Formula, Space group, Method, Result
C13H13NO3S, P-1, r2SCAN+rVV10, EFG tensor eigenvalue Vzz for N -10.2 ×10²¹ V/m²; nitrogen electric field gradient (EFG) asymmetry parameter 0.35; abs(CQ) for N 5.02 MHz; frequency of the uppermost N NQR line 4.20 MHz; EFG tensor eigenvalue Vzz for S 3.89 ×10²¹ V/m²; sulfur electric field gradient (EFG) asymmetry parameter 0.35
CsHoSnCl6, P312, r2SCAN+rVV10, EFG tensor eigenvalue Vzz for Cl -4.24 ×10²¹ V/m²; chlorine electric field gradient (EFG) asymmetry parameter 0.77; abs(CQ) for Cl 8.38 MHz; frequency of the uppermost Cl NQR line 4.59 MHz